crystal	symmetry	system	theory	remark	result
Li2UCl6	P-31c	-	r2SCAN+rVV10	-	effective density of states for holes at T = 300 K 1.5e+21 per cm³; VB1–VB2 splitting in the spin channel of the VBM 0.00 eV; absolute VBM↑–VBM↓ separation 2.26 eV
tetragonal Cs1 Li1 Mn1 Te2	I-4m2, no. 119	-	HSE06	not the ground state	minimum optical phonon frequency ω_min at the Γ point (imaginary modes negative) 45.01 cm⁻¹
orthorhombic ordered Sn0.25Ge0.25Si0.5O2	Immm, no. 71	-	MS2	-	heat of formation -2.25 eV atom⁻¹
trigonal La1 O6 Sb1 Ti1	P312, no. 149	-	r2SCAN with the gap of HSE06, with independent particles	-	largest principal refractive index in the long-wavelength limit 2.00; Wemple–DiDomenico oscillator energy 9.0 eV
SrMg2As2	P-3m1	interstitial H, in the growth that favours it most	r2SCAN+rVV10 with HSE06 band edges	-	charge-state +1 formation energy (E_F at the VB maximum) 0.89 eV; charge-state -1 formation energy (E_F at the VB maximum) 2.55 eV
amorphous In13.6Mg9.9Sn7W6.3O63.2	-	-	r2SCAN+rVV10	a learned potential made the glass	minimum thermal conductivity κ_min at 300 K from the Cahill model 0.89 W m-1 K-1; Cahill–Pohl κ_min in the high-temperature limit 0.99 W m-1 K-1; longitudinal acoustic (LA) sound velocity v_LA 4.72 km s⁻¹; shear wave speed 2.46 km s⁻¹
tetragonal C4 Mo1 Ta4	I4/m, no. 87	-	r²SCAN	-	density of electronic states at ε_F 0.24 per eV per atom
tetragonal Nb3 Si1	I-4, no. 82	at 600 K	r²SCAN	-	median phonon mean free path for heat conduction 29 nm; median speed of heat-carrying phonons 3.0 km s⁻¹; median lifetime of heat-carrying phonons 9.4 ps
rhombohedral LaAlO3	-	Ni interstitial migration, charge state +2	CCSD(T) embedded in RPA+	At the highest saddle the closed shell isn't the lowest electronic state; If the spin changes on the way, to 2 unpaired electrons, the barrier in r2SCAN could be as low as 2.36 eV; If the spin changes on the way, to 2 unpaired electrons, the barrier in HSE06 could be as low as 2.08 eV; The program warned of embedding_open_shell_cut; this method missed its lab check	migration barrier along [1 2 -1] 3.24 eV
orthorhombic Cr2 V3 W7	Immm, no. 71	+3.6% biaxial strain in the (100) plane	r²SCAN	-	near-Fermi-level density of states (DOS, window half-width ≈ 0.4 eV) 0.531 states/eV per atom; strain energy E_s 45.86 meV per atom; average in-plane stress (tensile positive) 12.92 GPa
CaV1.5Al0.5O4	P21/c	random alloy	r2SCAN+U	-	average first-neighbour V–O interatomic distance 2.04 Å; average first-neighbour Al–O interatomic distance 1.95 Å
YAcW2N6	C2/c	-	HSE06	-	calculated VBM–CBM gap 3.32 eV
Sn (100)/fluorite-type CaF2 (111) interface	-	-	r2SCAN+rVV10	this method failed a lab check: a work of adhesion's change between two substrates	ideal work of separation 0.280 J/m^2; adhesion work (no more than twice the surface energy of the metal) 0.283 J/m^2; Young's contact angle 122 deg
Y2RuCu3Ga4	P-4m2	-	r²SCAN	-	4s-projected electron count per Ga site in the occupied bands 1.2; occupied Ga 4s band centre relative to E_F -6.78 eV; 4p-projected electron count per Ga site in the occupied bands 2.5; occupied Ga 4p band centre relative to E_F -2.92 eV
orthorhombic Cu1 Nb3	Cmmm, no. 65	-	SevenNet-0 (machine-learned potential)	without LO-TO splitting	top zone-centre optical mode 199 cm⁻¹
orthorhombic Cl1 O4 Sr2 V1	Pbcm, no. 57	-	r²SCAN	-	m*_h,b 1.5 m_e; hole effective mass along the a axis 8.1 m_e; effective mass of holes in the c direction 13 m_e
rhombohedral Ag1 S1 Sc1 Se1	R3m, no. 160	-	r²SCAN	-	average atomic basin volume of silver from Bader analysis 22.7 Å³; average atomic basin volume of scandium from Bader analysis 10.4 Å³; average atomic basin volume of selenium from Bader analysis 27.6 Å³; average atomic basin volume of sulfur from Bader analysis 28.7 Å³
orthorhombic C2 Mo1 Si1 W2	Amm2, no. 38	-	PBEsol	-	longitudinal wave speed c_L in a polycrystal 6.202 km s⁻¹; transverse acoustic velocity v_T in polycrystalline form 3.219 km s⁻¹; Debye temperature from elastic constants 468.6 K
cubic Hf1 Pd2 Sc1	Fm-3m, no. 225	-	r²SCAN	-	incompressibility 141 GPa
hexagonal Ag2 B1	P6_3/mmc, no. 194	-	TPSS	-	near-Fermi-level density of states (DOS, window half-width ≈ 0.4 eV) 0.348 states/eV per atom
monoclinic Mg4 Si1 Te6	Cc, no. 9	-	r2SCAN+rVV10	-	electron effective mass in a direction tilted 13 degrees from the a axis 0.26 m_e; effective mass of electrons in the plane perpendicular to that direction 0.29 m_e
rhombohedral In2 P2 Sr1	R-3m, no. 166	-	r2SCAN+rVV10	-	heat of formation -0.78 eV atom⁻¹
tetragonal In1 Se2 Sn1	I4mm, no. 107	-	r2SCAN+rVV10	-	V/N 25.7 Å³ per atom
cubic Nb3 W5	Im-3m, no. 229	-	rMS-RPBEl	-	near-Fermi-level density of states (DOS, window half-width ≈ 0.2 eV) 0.460 states/eV per atom
BaPb3Cl8	I4/mmm	-	r2SCAN+rVV10	-	V/N 29.1 Å³ per atom
tetragonal As3 Ca2 Ga1 Pt7	I-4m2, no. 119	-	r²SCAN	-	Ca 3d PDOS at E_F (states/eV/Ca atom) 0.14; Pt 5d PDOS at E_F (states/eV/Pt atom) 0.34; Ga 4s PDOS at E_F (states/eV/Ga atom) 0.048; Ga 4p PDOS at E_F (states/eV/Ga atom) 0.089; As 4s PDOS at E_F (states/eV/As atom) 0.030; As 4p PDOS at E_F (states/eV/As atom) 0.33
orthorhombic Cu2 Ge1 Te3	Imm2, no. 44	valence-band holes	r2SCAN+SOC	The undoped crystal's own electrons and holes change the coefficient by 10 μV/K or more up to 10²¹ per cm³ at 300 K, up to 10²¹ at 600 K and up to 10²¹ at 900 K, and the second set's often at heavier doping and lower temperature too. Those values, of which some even have their sign reversed, hang on the overlap, and on giving electrons and holes the same relaxation time. r2SCAN can close a real gap	thermoelectric power at 900 K and a carrier density of 1e+18 cm⁻³ 1 μV K⁻¹; thermoelectric power at 900 K and a carrier density of 1e+19 cm⁻³ 2 μV K⁻¹; thermoelectric power at 900 K and a carrier density of 1e+20 cm⁻³ 7 μV K⁻¹; thermoelectric power at 900 K and a carrier density of 1e+21 cm⁻³ 48 μV K⁻¹
triclinic C6H6CoNO3P	P-1, no. 2	-	r2SCAN+rVV10	-	magnitude of the Co quadrupole coupling constant 73.4 MHz; maximum cobalt nuclear quadrupole resonance (NQR) frequency 15.6 MHz; V_zz at the P nucleus 0.73 ×10²¹ V/m²; quadrupole asymmetry parameter for phosphorus 0.96
Au (111) [Fm-3m] on a La2Zr2O7 (110) [Fd-3m] substrate	-	-	r2SCAN+rVV10	-	shortest interfacial contact distance 2.20 Å; interfacial dipole energy 1.41 eV
Er3Si5/Si (001) contact, with interfacial Sc	-	-	r²SCAN	-	specific interfacial energy 0.55 J/m^2
tetragonal Li1 O2 Sc1	I4_1/amd, no. 141	-	DD-RSH-CAM	-	calculated VBM–CBM gap 7.45 eV
orthorhombic Ca3 Ga4 O9	Cmm2, no. 35	-	r²SCAN	-	largest component of the Pockels tensor 1.01 pm/V; maximum n³r 5.98 pm/V; maximum electro-optic figure of merit n³r/ε (ε along the field) 0.73 pm/V